Calculations on C13H11NSSe (P-1, no. 2) with r2SCAN+rVV10 yield a formation energy of 0.11 eV per atom.